We ran GGA-PBEsol on Na2UO4 (space group Pbam) and found that its cell volume (Z = 2) is 193.8 Å³ and its volume per atom is 13.84 Å³.

When SnGe2SiO8 (space group C2/m) is calculated with GGA-PBEsol, the cell volume is 231.4 Å³ and the number of atoms in the cell is 24.

When Ge1 S5 Se1 Sn2 (space group P3m1) is calculated with r²SCAN+rVV10, the cell volume (Z = 1) is 202.5 Å³ and the volume per atom is 22.51 Å³.

We ran r2SCAN meta-GGA on Au1 Bi1 (space group Fm-3m) and found that its cell volume (Z = 4) is 203.8 Å³.

When C4H12I4N2 (space group P-1) is calculated with r2SCAN meta-GGA, the cell volume is 333.2 Å³ and the number of atoms in the cell is 22.

When C2 Ge1 Ti4 Zn1 (space group P-6m2) is calculated with PET-MAD-S 1.6 (machine-learned potential), the cell volume (8 atoms) is 107.1 Å³.

We ran GGA-PBEsol on Al1 H6 Nd1 (space group R-3m) (remark: not the ground state) and found that its cell volume (hexagonal axes, Z = 3) is 205.8 Å³ and its volume per atom is 8.575 Å³.

When O6 Sr1 V2 (space group Pnma) is calculated with r²SCAN+U, the cell volume (Z = 4) is 449.6 Å³ and the volume per atom is 12.49 Å³.